Simulation summary

Calculations on mobile electrons in monoclinic SnZnCu$_{2}$TeSe$_{3}$ (space group Cm) with HSE06+SOC yield a thermopower at 900 K for a doping level of 1e+18 cm⁻³ of -253 uV/K, a thermopower at 900 K for a doping level of 1e+19 cm⁻³ of -272 uV/K and a thermopower at 900 K for a doping level of 1e+20 cm⁻³ of -139 uV/K.
With r2SCAN+SOC, we obtain for hole carriers in monoclinic Al$_{7}$YN$_{8}$ (space group Cm) (remark: The holes are so heavy that they may hop rather than move in bands, which the calculation assumes) a thermopower at 900 K for a doping level of 1e+18 cm⁻³ of 836 uV/K, a thermopower at 900 K for a doping level of 1e+19 cm⁻³ of 637 uV/K, a thermopower at 900 K for a doping level of 1e+20 cm⁻³ of 439 uV/K and a thermopower at 900 K for a doping level of 1e+21 cm⁻³ of 241 uV/K.
With r2SCAN+SOC, we obtain for hole carriers in monoclinic magnesium dimolybdate (space group P2$_{1}$) (remark: The holes are so heavy that they may hop rather than move in bands, which the calculation assumes) a thermopower at 900 K for a doping level of 1e+18 cm⁻³ of 883 uV/K, a thermopower at 900 K for a doping level of 1e+19 cm⁻³ of 685 uV/K, a thermopower at 900 K for a doping level of 1e+20 cm⁻³ of 487 uV/K and a thermopower at 900 K for a doping level of 1e+21 cm⁻³ of 288 uV/K.
With r2SCAN+SOC, we obtain for holes in PdTeI2 (space group P-1) (remark: The undoped crystal's own electrons and holes change the coefficient by 10 μV/K or more up to 10¹⁸ per cm³ at 300 K, up to 10²⁰ at 600 K and up to 10²⁰ at 900 K, and the second set's often at heavier doping and lower temperature too. Those values, of which some even have their sign reversed, hang on the gap, and on giving electrons and holes the same relaxation time. r2SCAN usually makes a gap too narrow. HSE06 gives these bands a gap of 0.49 eV) a thermopower at 900 K for a doping level of 1e+18 cm⁻³ of -71 uV/K, a thermopower at 900 K for a doping level of 1e+19 cm⁻³ of -46 uV/K, a thermopower at 900 K for a doping level of 1e+20 cm⁻³ of 151 uV/K and a thermopower at 900 K for a doping level of 1e+21 cm⁻³ of 134 uV/K.
Calculations on hole carriers in monoclinic Bi$_{3}$AsS$_{3}$ (space group P2$_{1}$/m) with HSE06+SOC yield a thermopower at 900 K for a doping level of 1e+18 cm⁻³ of 14 uV/K, a thermopower at 900 K for a doping level of 1e+19 cm⁻³ of 46 uV/K, a thermopower at 900 K for a doping level of 1e+20 cm⁻³ of 171 uV/K and a thermopower at 900 K for a doping level of 1e+21 cm⁻³ of 96 uV/K.
Calculations on hole carriers in monoclinic Na$_{2}$P$_{2}$S$_{6}$ (space group P2$_{1}$/m) with HSE06+SOC yield a thermopower at 900 K for a doping level of 1e+18 cm⁻³ of 802 uV/K, a thermopower at 900 K for a doping level of 1e+19 cm⁻³ of 604 uV/K, a thermopower at 900 K for a doping level of 1e+20 cm⁻³ of 406 uV/K and a thermopower at 900 K for a doping level of 1e+21 cm⁻³ of 209 uV/K.
Calculations on hole carriers in orthorhombic ScMgYS$_{4}$ (space group Imma) with HSE06+SOC yield a thermopower at 900 K for a doping level of 1e+18 cm⁻³ of 745 uV/K, a thermopower at 900 K for a doping level of 1e+19 cm⁻³ of 547 uV/K, a thermopower at 900 K for a doping level of 1e+20 cm⁻³ of 351 uV/K and a thermopower at 900 K for a doping level of 1e+21 cm⁻³ of 170 uV/K.
With r2SCAN+SOC, we obtain for mobile electrons in orthorhombic Bi$_{2}$Ba$_{2}$O$_{7}$ (space group Imma) (remark: The undoped crystal's own electrons and holes change the coefficient by 10 μV/K or more up to 10¹⁸ per cm³ at 600 K and up to 10¹⁹ at 900 K, and the second set's often at heavier doping and lower temperature too. Those values hang on the gap, and on giving electrons and holes the same relaxation time. r2SCAN usually makes a gap too narrow. HSE06 gives these bands a gap of 1.47 eV) a thermopower at 900 K for a doping level of 1e+18 cm⁻³ of -304 uV/K, a thermopower at 900 K for a doping level of 1e+19 cm⁻³ of -289 uV/K and a thermopower at 900 K for a doping level of 1e+20 cm⁻³ of -134 uV/K.
Calculations on mobile electrons in cubic ordered Mg$_{0.75}$Cd$_{0.25}$Se (space group P$\bar{4}$3m) with HSE06+SOC yield a thermopower at 900 K for a doping level of 1e+18 cm⁻³ of -426 uV/K, a thermopower at 900 K for a doping level of 1e+19 cm⁻³ of -235 uV/K and a thermopower at 900 K for a doping level of 1e+20 cm⁻³ of -84 uV/K.
Calculations on holes in C7H7LaN2O8 (space group P-1) with r2SCAN+SOC (remark: The holes are so heavy that they may hop rather than move in bands, which the calculation assumes) yield a thermopower at 900 K for a doping level of 1e+18 cm⁻³ of 836 uV/K, a thermopower at 900 K for a doping level of 1e+19 cm⁻³ of 638 uV/K, a thermopower at 900 K for a doping level of 1e+20 cm⁻³ of 440 uV/K and a thermopower at 900 K for a doping level of 1e+21 cm⁻³ of 248 uV/K.
With r2SCAN+SOC, we obtain for mobile electrons in monoclinic CdCu$_{2}$GeSeS$_{3}$ (space group Cm) (remark: The undoped crystal's own electrons and holes change the coefficient by 10 μV/K or more up to 10¹⁸ per cm³ at 900 K, and the second set's often at heavier doping and lower temperature too. Those values hang on the gap, and on giving electrons and holes the same relaxation time. r2SCAN usually makes a gap too narrow. HSE06 gives these bands a gap of 1.40 eV) a thermopower at 900 K for a doping level of 1e+18 cm⁻³ of -267 uV/K, a thermopower at 900 K for a doping level of 1e+19 cm⁻³ of -211 uV/K and a thermopower at 900 K for a doping level of 1e+20 cm⁻³ of -109 uV/K.
Calculations on mobile electrons in L-antimony(III) oxyfluoride (space group Pnma) with r2SCAN+SOC yield a thermopower at 900 K for a doping level of 1e+18 cm⁻³ of -703 uV/K, a thermopower at 900 K for a doping level of 1e+19 cm⁻³ of -505 uV/K, a thermopower at 900 K for a doping level of 1e+20 cm⁻³ of -311 uV/K and a thermopower at 900 K for a doping level of 1e+21 cm⁻³ of -143 uV/K.